Computed values

crystal & space group & functional & result \\
\hline
tetragonal Ca2Rh5AgB2 (calcium rhodium silver boride) & P4/mbm & r²SCAN & mean interband ε2 from 800 to 2500 nm 28 \\
tetragonal HfTaSb (hafnium tantalum antimonide) & I4/mmm & r²SCAN & resistivity times mean free path along worst axis 45.0 ×10⁻¹⁶ Ω m² \\